Simulation summary

| formula | space group | case | theory | remark | result |
|---|---|---|---|---|---|
| monoclinic ordered CdS$_{0.4}$Se$_{0.4}$Te$_{0.2}$ | #12 | - | BLYP | - | density of electronic states g(E) within roughly 0.2 eV on either side of the Fermi level 0.131 states/eV per atom |
| orthorhombic BaMn$_{2}$NP | #63 | - | r2SCAN-L | not the ground state | density of electronic states g(E) within roughly 0.2 eV on either side of the Fermi level 0.682 states/eV per atom; spin polarization around the Fermi energy -6.26 %; maximum local spin moment 1.962 μB |
| tetragonal Hf$_{4}$MnPd$_{3}$ | #123 | at the lattice parameters of Ti$_{4}$MnPd$_{3}$ | BEEF-vdW | - | density of electronic states g(E) within roughly 0.2 eV on either side of the Fermi level 0.745 states/eV per atom |
| tetragonal CaPt$_{2}$GaPb | #129 | - | HSE06 | - | density of electronic states g(E) within roughly 0.2 eV on either side of the Fermi level 0.347 states/eV per atom |
| hexagonal ZrAlGe | #189 | - | r²SCAN | - | density of electronic states g(E) within roughly 0.2 eV on either side of the Fermi level 0.613 states/eV per atom |
| tetragonal TiRuPdGa | #119 | - | r²SCAN | - | density of electronic states g(E) within roughly 0.2 eV on either side of the Fermi level 0.297 states/eV per atom; Fermi velocity averaged over the Fermi surface 5.862 10⁵ m/s; Drude ħω_p (rms average over x, y and z) 4.401 eV; Drude plasma frequency for light polarized in the basal plane 1.361 eV; c-axis Drude plasma frequency 7.376 eV; direction-averaged ρλ 15.71 10⁻¹⁶ Ω m² |
| orthorhombic PdPt$_{5}$B$_{2}$ | #71 | - | PBEsol | - | density of electronic states g(E) within roughly 0.2 eV on either side of the Fermi level 0.523 states/eV per atom; isotropic shear modulus μ (Hill approximation) 64.54 GPa; modulus of elasticity (Hill average) 178.5 GPa; isotropic Poisson ratio (VRH) 0.383; longitudinal sound velocity v$_{l}$ (polycrystalline) 4.438 km s⁻¹; transverse wave speed c$_{T}$ in a polycrystalline solid 1.933 km s⁻¹ |
| cubic Ta$_{6}$GaSb | #200 | - | r²SCAN | - | density of electronic states g(E) within roughly 0.2 eV on either side of the Fermi level 1.112 states/eV per atom |